First-principles data

Crystal & Symmetry & Functional & Result \\
\hline
chalcopyrite CdSiAs2 & I-42d & DFT-HSE06 & magnetic moment 0.00 μB/formula unit \\
Ba2Cd3In & Cm & r2SCAN+rVV10 & total spin moment 0.00 μB per formula unit \\
rubidium hexaiodopalladate (Rb2PdI6) & I4/m, No. 87 & HSEsol & magnetic moment per formula unit 0.00 μB \\
KBi$_{2}$ScTiOs$_{2}$O$_{12}$ & No. 146 & DFT-HSE06 & total spin moment 0.00 μB/formula unit \\
PdTlPb$_{2}$I & No. 123 & r2SCAN+rVV10 & total magnetic moment 0.00 μB per formula unit \\
Sc$_{3}$ZrSi$_{8}$ & No. 25 & DFT-r2SCAN & magnetic moment 0.00 μB/formula unit \\
Hg$_{2}$Zn$_{2}$(SO$_{4}$)$_{3}$ & No. 15 & DFT-r2SCAN & net magnetic moment 0.00 μB per formula unit \\
CrNi$_{2}$ & No. 69 & DFT (LDA) & magnetic moment per formula unit 0.00 μB \\
SrPdNpSe$_{3}$ & No. 11 & r2SCAN+rVV10 & net moment 3.51 μB/formula unit \\
U$_{3}$N$_{5}$ & No. 14 & DFT-r2SCAN & magnetic moment 3.00 μB per formula unit \\
ThTaN$_{3}$ & No. 161 & DFT-r2SCAN & magnetic moment 0.00 μB per formula unit \\
ScCrS3 & R-3 & r2SCAN+rVV10 & total spin moment 3.0 μB per formula unit \\
Ca$_{3}$Mg$_{2}$Hg$_{3}$ & No. 193 & DFT-r2SCAN & total spin moment 0.00 μB per formula unit \\
Ba$_{2}$YBiO$_{6}$ & No. 148 & DFT-PBEsol & net moment m per formula unit 0.00 μB \\
BeSi$_{2}$Sb$_{2}$ & No. 166 & r2SCAN+rVV10 & net magnetic moment 0.00 μB/formula unit \\
Li$_{6}$O(AsO$_{4}$)Cl & No. 216 & DFT-r2SCAN & magnetic moment 0.00 μB per formula unit \\